Calculated properties

r²SCAN predicts that the Co–Fe exchange defect in FeCo2Ge2 [Pmma, #51] (charge: 0) has a total energy change on exchanging the positions of two nearby atoms of 0.09 eV. HSE06 with spin–orbit coupling gives electrons as charge carriers in GeSiO4 [I-4, #82] a 900 K Seebeck coefficient when doped to 1e+18 carriers per cubic centimeter of -554 μV/K, a 900 K Seebeck coefficient when doped to 1e+19 carriers per cubic centimeter of -357 μV/K and a 900 K Seebeck coefficient when doped to 1e+20 carriers per cubic centimeter of -172 μV/K. r²SCAN predicts that Cs2GeF2Cl4 [I4/mmm, #139] ((001)-plane biaxial strain: +1%) (remark: without LO-TO splitting) has a maximum zone-center phonon frequency (no LO-TO splitting) of 600 1/cm. r2SCAN+rVV10 predicts that RbCuUSe3 [Cmcm] has a volume magnetization μ_0M of 0.14 T. HSE gives CuMg2AlSe4 [Pmn2_1, #31] a computed E_g of 2.8 eV. r²SCAN gives VZnC [C2/m, #12] a volume of 11 A^3/atom. GGA-PBEsol predicts that Ag5BrI4 [I4/mmm] (remark: without LO-TO splitting) has a maximum zone-center phonon frequency (no LO-TO splitting) of 125 1/cm. r²SCAN predicts that a neutral vacant F site in Y(SeO3)F [P2_1/m, #11] (F-rich conditions) has an E_form of 6.8 eV. LAK predicts that MgTi2W [P4/mmm, #123] has a heat of formation of 0.1 eV/atom. r²SCAN gives a neutral vacant Co site in V4Co2N [Fd-3m, #227] (Co-rich conditions) an E_f (unrelaxed) of 1.85 eV and a change in net magnetisation of -1.6 μ_B. r2SCAN+rVV10 predicts that K2CaI4 [Pbam, #55] has a computed smallest direct gap including spin–orbit coupling (SOC) of 4.03 eV. r²SCAN gives Sr2PdAg [P2_1/m, #11] a C11 of 54.0 GPa, a C12 of 29.8 GPa, a C13 of 21.0 GPa, a C22 of 58.8 GPa, a C23 of 30.2 GPa and a C33 of 53.9 GPa. r²SCAN gives Ti3ZnN [Pm-3m] a heat of formation of -1.0 eV/atom. r²SCAN gives BeZn4SeTe4 [Imm2, #44] ((001)-plane biaxial strain: +1.5%) a min. optical phonon freq. at Γ (imag. as negative) of 49.42 1/cm, an average ε_∞ of 7.447 and an isotropically averaged refractive index n(λ → ∞) of 2.729. r2SCAN+rVV10 gives Cs4Th2(P2S6)3 [P-1] a m_h* along b of 1.2 m0 and a hole effective mass at 21° from [111] of 27 m0. r2SCAN+rVV10 gives La6Sn2GeTe3 [C2/m, #12] an electric field gradient V_zz at Sn of -1.47 ×10²¹ V/m², a tin electric field gradient (EFG) asymmetry parameter of 0.33, an electric field gradient V_zz at Ge of 1.09 ×10²¹ V/m², a germanium electric field gradient (EFG) asymmetry parameter of 0.33, a Ge NQCC (absolute value) of 5.16 MHz and a maximum germanium nuclear quadrupole resonance (NQR) frequency of 0.852 MHz. r2SCAN+rVV10 predicts that Cd4TeSe3 [P-43m, #215] has a shear modulus μ of 14 GPa and an elastic modulus (E) of 39 GPa. r2SCAN+U predicts that the Fe2ScF9 (01-11) surface [P-3m1, #164] (outermost layer half a layer of F, subsurface Fe2ScF6) has a position of filled surface states above the valence band edge of 1.53 eV, an energy of the lowest unoccupied surface state below the CBM of 0.50 eV and a direction-averaged surface stress (tensile positive) of 0.7 N/m. r2SCAN with HSE06 band edges gives substitutional Pr on the Mg site in Mg2SnSiP4 [I-4, #82] (2c site (0, 0.5, 0.25)) a number of unpaired electrons outside 4f shells in charge state +1 of 0.00, a number of unpaired electrons outside 4f shells in charge state 0 of 1 and a number of unpaired electrons outside 4f shells in charge state -1 of 0.00. WC gives Cs2LiAlH6 [P-3m1, #164] a directional harmonic mean hole mass ⟨1/m_h*⟩⁻¹ of 1.061 m0. r²SCAN gives Nb6VSn [Pm-3, #200] a bulk modulus K of 171 GPa. HSE gives KPaBr5 [C2/c] a computed E_g^dir of 3.23 eV. r²SCAN gives La2CoPdC [P4/mmm, #123] an a of 5.317 Å, a unit-cell parameter c of 3.598 Å, a mass density of 7.430 g/cc, a mean nearest-neighbour distance of 2.425 Å and a mean Pd–neighbor distance (22 nearest neighbors) of 3.694 Å. vdW-DF2 predicts that PbRuTeO6 [P312, #149] (under 2.5 GPa) has a min. optical phonon freq. at Γ (imag. as negative) of 86.81 1/cm. r2SCAN+U gives MgZn2V3O8 [C2/m] a shear modulus μ of 48.1 GPa, an elastic modulus (E) of 132 GPa, a Poisson's ratio of 0.38, a mass density of 4.93 g/cc, a bulk modulus under hydrostatic loading of 178 GPa and an A^U of 4.7. r²SCAN predicts that CoIn8 [P-62m] has a bulk modulus K of 48 GPa. r²SCAN predicts that La5Fe2Al3 [Cmcm, #63] has a closest Fe–Fe contact distance of 2.35 Å, a Fe–Al nearest-neighbor distance of 2.53 Å, a La–Fe nearest-neighbor distance of 2.89 Å and a La–Al nearest-neighbor distance of 3.21 Å. r2SCAN with HSE06 band edges gives substitutional Na on the Rb site in Rb3PdH5 [P4/mbm, #127] (Wyck. 4h, x/a = 0.18, y/b = 0.68, z/c = 0.5, μ_i fixed by equilibrium with the decomposition phases) a formation energy for E_F in the middle of the band gap of 0.28 eV. r2SCAN+rVV10 predicts that Bi5O7Br [Cmce, #64] has a Bi–O nearest-neighbor distance of 2.10 Å and a Bi–Br nearest-neighbor distance of 3.40 Å. r²SCAN gives LaNb2Co9 [R-3m] a DOS at the Fermi level of 1.25 per eV per atom. r²SCAN gives ZrTi4Co5 [P4/mmm, #123] a shear modulus μ of 79.8 GPa, an elastic modulus (E) of 204 GPa, a Poisson's ratio of 0.28, a mass density of 6.88 g/cc, a bulk modulus under hydrostatic loading of 153 GPa and an A^U of 0.00. r²SCAN gives La2Pd2Ag3 [C2/m, #12] an interband ε_2 at 0.5 eV of 52, an interband ε_2 at 0.75 eV of 37, an interband ε_2 at 1 eV of 27, an interband ε_2 at 1.25 eV of 22, an interband ε_2 at 1.5 eV of 20 and an interband ε_2 at 2 eV of 13.